Calculated properties

Al5 As7 In2 (space group R3m, rhombohedral) by DFT-r2SCAN → volume of the unit cell (hexagonal axes, Z = 3) 1024 Å³, volume per atom 24.39 Å³
GaP (space group P63/mmc) by GFN1-xTB (tight binding) → cell volume 75.55 Å³, number of atoms in the cell 4